rhombohedral Pb2CdSn2S5 (space group #166), ε_biax = +0.5% in the (0001) plane by HSE06 => volume 25 Å³ per atom